DFT results

When the (110) face of cubic Sc3Ni6Ge2 in Im-3m is calculated with r²SCAN (remark: on the ScNiGe side of (110), with the saddle 0.05 eV below the gas), the dissociative adsorption barrier of gas-phase H2 (r2SCAN) is 0 eV.